Computed values

crystal	space group	system	method	relative change in the (001) interplanar spacing [%]
Li6S2Se	I4/mmm	(001)-plane biaxial strain: +0.75%	r²SCAN	-0.336